Calculated properties

According to r2SCAN+U, tetragonal cesium plutonium chloride (Cs2PuCl4) in I4/mmm, #139 has a nearest-neighbour bond length d(Pu–Cl) of 2.81 angstrom and a nearest-neighbour bond length d(Cs–Cl) of 3.41 angstrom.
At the r2SCAN+U level, monoclinic aluminum vanadium oxide (Al2V2O7) in C2/c, #15 (calculated at 600 K) shows a cubic force at classical thermal amplitudes (% of harmonic) of 20, a percent 4-phonon contribution to τ⁻¹ of heat-carrying phonons of 17 and a percentage contribution of tunneling to thermal conductivity of 42.
According to r2SCAN+rVV10, monoclinic SrCl2·2H2O in C2/c, #15 has a first moment of the normalized strontium partial phonon density of states of 114 cm^-1, a first moment of the normalized oxygen partial phonon density of states of 390 cm^-1, a first moment of the normalized hydrogen partial phonon density of states of 1646 cm^-1 and a first moment of the normalized chlorine partial phonon density of states of 148 cm^-1.
At the r²SCAN level, BeSO4 in I-4 (at 300 K) shows a κ_L along a in a single 100 nm grain of 12 W/m-K, a b-axis lattice thermal conductivity of a single 100 nm grain of 12 W/m-K and a κ_L along c in a single 100 nm grain of 9.9 W/m-K.
According to r²SCAN, tetragonal praseodymium tungsten carbide (Pr2WC2) in P42/mnm, #136 has a N(E_F) of 0.52 per eV per atom.
According to r2SCAN+rVV10, rhombohedral Ac2SnAt2 in R-3m, #166 has an energy above the hull (EAH) of 0.0 meV atom⁻¹, a density of 7.24 g/cm³ and a formation energy with SOC of -1.189 eV/atom.
According to HSE06 with spin–orbit coupling, electrons in SrMg2O3 in Immm has a highest power factor normalised by the relaxation time at 600 K with a Seebeck coefficient of magnitude no less than 100 microvolts per K of 7.3 ×10¹⁰ W/(m K² s) and a highest power factor normalised by the relaxation time at 900 K with a Seebeck coefficient of magnitude no less than 100 microvolts per K of 15 ×10¹⁰ W/(m K² s).
According to r2SCAN+rVV10, tetragonal intermetallic Ba2Cd in I4/mmm, #139 has a single-crystal elastic constant C11 of 30.7 GPa, a single-crystal elastic constant C12 of 10.0 GPa, a single-crystal elastic constant C13 of 9.3 GPa, a single-crystal elastic constant C33 of 22.2 GPa, a single-crystal elastic constant C44 of 7.7 GPa and a single-crystal elastic constant C66 of 12.8 GPa.
At the HSE06 level, RbYTe2 in P63/mmc shows a computed E_g of 2.04 eV.
According to derived from r2SCAN and from the RPA on formation and cohesion (on r2SCAN's orbitals), tolovkite (IrSbS) in P213, #198 has a formation energy difference (RPA − DFT) of 0.00 eV/atom.
At the HSE06 level, tetragonal zinc manganese oxide (ZnMn4O5) in I-4, #82 shows a maximum local magnetic moment of 4.00 Bohr magnetons, a J_s of 0.00 T and an energy change from FM to the most stable non-FM ordering of -162 meV per magnetic atom.
According to HSE06, tetragonal AgCuCdSiSe4 in I-4, #82 has an atomic volume of 24.2 Å3/atom.
At the r²SCAN level, orthorhombic intermetallic La4ZnSn8 in Pmm2, #25 shows a La 5d contribution to N(E_F) in states per eV per La atom of 0.39, a La 4f contribution to N(E_F) in states per eV per La atom of 0.059, a Zn 3d contribution to N(E_F) in states per eV per Zn atom of 0.008, a Sn 5s contribution to N(E_F) in states per eV per Sn atom of 0.025 and a Sn 5p contribution to N(E_F) in states per eV per Sn atom of 0.25.
According to r²SCAN, cubic titanium zinc oxide (Ti3Zn2O) in P4132, #213 has a density of 6.11 g/cm³, a formation energy ΔE_cp relative to the most competing phases of -6 meV atom⁻¹, a cohesive energy of the solid of 4.46 eV/atom and a density of states at the Fermi energy of 0.65 per eV per atom.
According to LAK, cubic K6OTe2 in Fm-3m, #225 has a formation enthalpy of -1.18 eV/atom.
At the r²SCAN level, MgRuO4 in Pnc2 shows a F_vib(50 K) of 71 meV atom⁻¹, a F_vib(100 K) of 70 meV atom⁻¹, a F_vib(200 K) of 64 meV atom⁻¹, a F_vib(298 K) of 50 meV atom⁻¹, a F_vib(600 K) of -26 meV atom⁻¹ and a F_vib(1000 K) of -182 meV atom⁻¹.